{"compound": "Ag2InF6", "space_group": "P4_2/mnm, No. 136", "method": "HSE06", "computed Eg (one spin channel) [eV]": 4.11}
{"compound": "Sr2ZnScO5", "space_group": "Cmc21", "method": "HSE06", "computed Eg (one spin channel) [eV]": 5.26}
{"compound": "NASICON Ti2(PO4)3", "method": "HSE06", "computed Eg (one spin channel) [eV]": 4.70}
{"compound": "Rb3AlF7", "space_group": "P4/mbm, No. 127", "method": "HSE06", "computed Eg (one spin channel) [eV]": 9.23}
{"compound": "CeEuN2", "space_group": "R-3m, No. 166", "method": "HSE06", "computed Eg (one spin channel) [eV]": 1.89}
{"compound": "Ba2Co4O7Cl", "space_group": "P-1, No. 2", "method": "HSE06", "computed Eg (one spin channel) [eV]": 3.51}
{"compound": "Cs3RbZn2F9", "space_group": "P-3m1, No. 164", "method": "HSE06", "computed Eg (one spin channel) [eV]": 7.65}
{"compound": "Cu3O2(SeO4)", "space_group": "Cmc2_1, No. 36", "method": "HSE06", "computed Eg (one spin channel) [eV]": 2.28}
{"compound": "Sr3LaMn4O12", "space_group": "P-42m, No. 111", "method": "HSE06", "computed Eg (one spin channel) [eV]": 3.46}
{"compound": "Na2AgPdBr6", "space_group": "P1, No. 1", "method": "HSE06", "computed Eg (one spin channel) [eV]": 1.27}
{"compound": "Cu2HgMnS4", "space_group": "I-42m, No. 121", "method": "HSE06", "computed Eg (one spin channel) [eV]": 2.55}
{"compound": "rhombohedral Cr2Se3", "method": "HSE06", "computed Eg (one spin channel) [eV]": 2.01}